Computed values

[r2SCAN meta-GGA] ScNb3O8 (P-4m2, no. 115): volume = 12.6 Å³ per atom
[HSE06 hybrid DFT] KCuTe(11-20) (P63/mmc, no. 194), 11.0 Å thick film: surface electron affinity = 2.31 eV
[HSE06 with spin–orbit coupling] Ga3VO7 (R3m, no. 160), p-type carriers: Seebeck coefficient at 600 K (doping 1e+18 per cm³) = 776 μV/K, Seebeck coefficient at 600 K (doping 1e+19 per cm³) = 578 μV/K, Seebeck coefficient at 600 K (doping 1e+20 per cm³) = 380 μV/K, Seebeck coefficient at 600 K (doping 1e+21 per cm³) = 191 μV/K
[r²SCAN+rVV10 shifted to the HSE06 gap] Rb3Tm2BiS6 (C2/m, no. 12): refractive index at 589 nm (perpendicular to the ab plane) = 2.33, refractive index at 589 nm (along b) = 2.50, refractive index at 589 nm (along a) = 2.50
[r²SCAN+rVV10] Sn2S3(101) (Pnma) with a SrTiO3(110) (Pm-3m) overlayer: work of separation = 0.24 J/m², shortest distance across = 2.63 Å, interface dipole = 0.04 eV
[GGA-PBEsol] Gd2Si2O7 (C2/m, no. 12), at p = 5 GPa: lattice constant a = 6.916 Å, lattice constant b = 8.890 Å, lattice constant c = 4.686 Å, density = 5.666 g/cm³, mean distance to the nearest neighbour = 1.738 Å, shortest distance from O to its first shell of neighbours = 1.618 Å [experiment: Gd2Si2O7 (phase not stated) at ambient pressure: density 5.34 g/cm³]
[HSE06 hybrid DFT] AlB2(11-20) (P6/mmm, no. 191), 6.0 Å thick film: density of states within about 0.2 eV of the Fermi level = 0.184 states/eV per atom
[r2SCAN meta-GGA] Fe3Pt (I4/mmm, no. 139): states at Fermi level with spin-orbit coupling = 0.68 per eV per atom, cohesive energy with spin-orbit coupling = 4.89 eV/atom
[r²SCAN with HSE06 band edges] KCa4(BO3)3 (Ama2, no. 40), missing potassium atom, growth conditions most conducive to defect formation (remark: further charges may be stable): formation energy with Fermi level in mid gap = -1.02 eV
[r²SCAN+rVV10] C7H6Cl3NO3 (P212121): electrons per atom (filled shells, C 2p) = 2.4, band centre from the valence band top (filled shells, C 2p) = -5.27 eV, electrons per atom (filled shells, H 1s) = 0.7, band centre from the valence band top (filled shells, H 1s) = -4.87 eV, electrons per atom (filled shells, O 2p) = 4.5, band centre from the valence band top (filled shells, O 2p) = -3.52 eV
[r2SCAN meta-GGA] Ba2CaZnO4 (Cmmm, no. 65): volume = 17.5 Å³ per atom
[r2SCAN meta-GGA] Mg3Al (Pm-3m, no. 221): bulk modulus = 48 GPa